Calculated properties

## MgCuAs2 [No. 69]
DFT-r2SCAN results
Vzz(Mg): 0.28 ×10²¹ V/m²
EFG asymmetry (Mg): 0.84
magnitude of the Mg quadrupole coupling constant: 1.35 MHz
max. NQR freq. (Mg): 0.367 MHz
Vzz(Cu): -1.18 ×10²¹ V/m²
EFG asymmetry (Cu): 0.87

## Sc2IrPd3Ge4 [P-4m2]
DFT-r2SCAN results
Vzz(Sc): 1.16 ×10²¹ V/m²
EFG asymmetry (Sc): 0.06
magnitude of the Sc quadrupole coupling constant: 6.17 MHz
max. NQR freq. (Sc): 1.32 MHz

## CsLuCuSe3 [No. 11]
r2SCAN+rVV10 results
Vzz(Cs): -7.53 ×10²¹ V/m²
EFG asymmetry (Cs): 0.74
magnitude of the Cs quadrupole coupling constant: 0.624 MHz
max. NQR freq. (Cs): 0.126 MHz
Vzz(Lu): 4.42 ×10²¹ V/m²
EFG asymmetry (Lu): 0.08

## Cr4ZnGaC2 [No. 187]
DFT-r2SCAN results
Vzz(Zn): -10.0 ×10²¹ V/m²
EFG asymmetry (Zn): 0.00
magnitude of the Zn quadrupole coupling constant: 29.5 MHz
max. NQR freq. (Zn): 8.85 MHz
Vzz(Ga): -15.0 ×10²¹ V/m²
EFG asymmetry (Ga): 0.00

## Sr4N2Te [No. 63]
r2SCAN+rVV10 results
Vzz(N): -1.23 ×10²¹ V/m²
EFG asymmetry (N): 0.21
magnitude of the N quadrupole coupling constant: 0.610 MHz
max. NQR freq. (N): 0.490 MHz
Vzz(Te): -13.2 ×10²¹ V/m²
EFG asymmetry (Te): 0.18

## RbUOS2 [No. 11]
r2SCAN+rVV10 results
Vzz(Rb): 2.88 ×10²¹ V/m²
EFG asymmetry (Rb): 0.63
magnitude of the Rb quadrupole coupling constant: 9.30 MHz
max. NQR freq. (Rb): 4.95 MHz
Vzz(O): -0.92 ×10²¹ V/m²
EFG asymmetry (O): 0.32

## Ti2NiRh2CuAl2 [No. 115]
DFT-r2SCAN results
Vzz(Ti): -0.20 ×10²¹ V/m²
EFG asymmetry (Ti): 0.95
magnitude of the Ti quadrupole coupling constant: 1.22 MHz
max. NQR freq. (Ti): 0.236 MHz
Vzz(Ni): -0.19 ×10²¹ V/m²
EFG asymmetry (Ni): 0.10

## HfTiCSb [P63mc]
DFT-r2SCAN results
Vzz(Hf): 9.36 ×10²¹ V/m²
EFG asymmetry (Hf): 0.00
magnitude of the Hf quadrupole coupling constant: 763 MHz
max. NQR freq. (Hf): 163 MHz
Vzz(Ti): 1.06 ×10²¹ V/m²
EFG asymmetry (Ti): 0.00

## LiMgMoF6 [P-31c]
r2SCAN+U results
Vzz(Li): -0.073 ×10²¹ V/m²
EFG asymmetry (Li): 0.00
magnitude of the Li quadrupole coupling constant: 0.071 MHz
max. NQR freq. (Li): 0.035 MHz
Vzz(Mg): 0.128 ×10²¹ V/m²
EFG asymmetry (Mg): 0.00

## Zr4MoAu3 [No. 123]
DFT-r2SCAN results
Vzz(Mo): 10.5 ×10²¹ V/m²
EFG asymmetry (Mo): 0.00
magnitude of the Mo quadrupole coupling constant: 5.58 MHz
max. NQR freq. (Mo): 1.68 MHz

## CaCF [No. 12]
DFT-r2SCAN results
Vzz(F): -0.74 ×10²¹ V/m²
EFG asymmetry (F): 0.29

## Ba3BiP [No. 62]
r2SCAN+rVV10 results
Vzz(Bi): -11.8 ×10²¹ V/m²
EFG asymmetry (Bi): 0.04
magnitude of the Bi quadrupole coupling constant: 120 MHz
max. NQR freq. (Bi): 20.0 MHz
Vzz(P): 1.28 ×10²¹ V/m²
EFG asymmetry (P): 0.58

## CuCo3(PO4)4 [No. 6]
r2SCAN+U results
Vzz(Cu): -18.7 ×10²¹ V/m²
EFG asymmetry (Cu): 0.59
magnitude of the Cu quadrupole coupling constant: 99.6 MHz
max. NQR freq. (Cu): 52.6 MHz

## SrLaAgTe3 [Pnma]
r2SCAN+rVV10 results
Vzz(Ag): -2.13 ×10²¹ V/m²
EFG asymmetry (Ag): 0.57
Vzz(Sr): -2.10 ×10²¹ V/m²
EFG asymmetry (Sr): 0.24
magnitude of the Sr quadrupole coupling constant: 15.5 MHz
max. NQR freq. (Sr): 2.57 MHz

## Ca2Zn2Ga [No. 71]
DFT-r2SCAN results
Vzz(Ca): 1.08 ×10²¹ V/m²
EFG asymmetry (Ca): 0.13
magnitude of the Ca quadrupole coupling constant: 1.06 MHz
max. NQR freq. (Ca): 0.227 MHz
Vzz(Zn): 1.96 ×10²¹ V/m²
EFG asymmetry (Zn): 0.96

## mackinawite (FeS) [No. 129]
r2SCAN+rVV10 results
Vzz(Fe): 4.33 ×10²¹ V/m²
EFG asymmetry (Fe): 0.82
Vzz(S): -1.69 ×10²¹ V/m²
EFG asymmetry (S): 0.71
magnitude of the S quadrupole coupling constant: 2.83 MHz
max. NQR freq. (S): 1.53 MHz

## LiUO2(BO3) [No. 14]
DFT-r2SCAN results
Vzz(Li): 0.066 ×10²¹ V/m²
EFG asymmetry (Li): 0.97
magnitude of the Li quadrupole coupling constant: 0.063 MHz
max. NQR freq. (Li): 0.036 MHz
Vzz(U): 95.1 ×10²¹ V/m²
EFG asymmetry (U): 0.23

## KPuH2Br8 [No. 2]
r2SCAN+rVV10 results
Vzz(K): -1.19 ×10²¹ V/m²
EFG asymmetry (K): 0.51
magnitude of the K quadrupole coupling constant: 1.73 MHz
max. NQR freq. (K): 0.903 MHz
Vzz(H): 1.63 ×10²¹ V/m²
EFG asymmetry (H): 0.01

## NiFeCrO4 spinel [No. 91]
r2SCAN+U results
Vzz(Ni): 0.68 ×10²¹ V/m²
EFG asymmetry (Ni): 0.37
magnitude of the Ni quadrupole coupling constant: 2.66 MHz
max. NQR freq. (Ni): 1.36 MHz
Vzz(Fe): -2.29 ×10²¹ V/m²
EFG asymmetry (Fe): 0.91

## Fr3OAt [P63/mmc]
r2SCAN+rVV10 results
Vzz(Fr): 17.5 ×10²¹ V/m²
EFG asymmetry (Fr): 0.26
Vzz(O): -1.30 ×10²¹ V/m²
EFG asymmetry (O): 0.00
magnitude of the O quadrupole coupling constant: 0.806 MHz
max. NQR freq. (O): 0.242 MHz

## C17H13BrN4O2 [P-1]
r2SCAN+rVV10 results
Vzz(Br): 73.7 ×10²¹ V/m²
EFG asymmetry (Br): 0.16
magnitude of the Br quadrupole coupling constant: 550 MHz
max. NQR freq. (Br): 276 MHz

## Ni2AuSn2Sb2 [No. 166]
DFT-r2SCAN results
Vzz(Sb): 7.65 ×10²¹ V/m²
EFG asymmetry (Sb): 0.00
magnitude of the Sb quadrupole coupling constant: 100 MHz
max. NQR freq. (Sb): 30.1 MHz

## NdPtSn [No. 189]
DFT-r2SCAN results
Vzz(Sn): 8.26 ×10²¹ V/m²
EFG asymmetry (Sn): 0.28

## Sr5In4Al [No. 123]
DFT-r2SCAN results
Vzz(Al): 0.29 ×10²¹ V/m²
EFG asymmetry (Al): 0.00
magnitude of the Al quadrupole coupling constant: 1.03 MHz
max. NQR freq. (Al): 0.310 MHz